First-principles data

PBEsol gives wurtzite GaN (P63mc) a unit-cell volume (4 atoms) of 45.49 Å³. vdW-DF2 gives KAgO2 (C2/c) a cell volume V of 336.9 Å³ and a number of atoms in the cell of 16.